Simulation summary

| compound | space group | method | unit cell volume (8 atoms) [Å³] |
|---|---|---|---|
| C2CsCu | P42/mmc, tetragonal | PBEsol | 217.8 |